Simulation summary

* Heusler GdCu2In: DFT-r2SCAN Fermi-level DOS projected onto Gd 5d orbitals (per eV per Gd atom) 0.66, Fermi-level DOS projected onto Gd 4f orbitals (per eV per Gd atom) 0.021, Fermi-level DOS projected onto Cu 3d orbitals (per eV per Cu atom) 0.088, Fermi-level DOS projected onto In 5s orbitals (per eV per In atom) 0.013, Fermi-level DOS projected onto In 5p orbitals (per eV per In atom) 0.36